Simulation summary

crystal & space group & system & theory & antisite pair formation energy (nearby sites) [eV] \\
\hline
CoPt5 & Cmmm & Co and Pt on each other's sites, charge: 0 & r²SCAN & 0.27 \\